Calculated properties

## Y2Co3Al [R-3m]
r2SCAN with spin–orbit coupling results
orbital moment μ_L of Co for spins parallel to the c axis: 0.079 Bohr magnetons
orbital magnetic moment of cobalt with spins along the a axis: 0.078 Bohr magnetons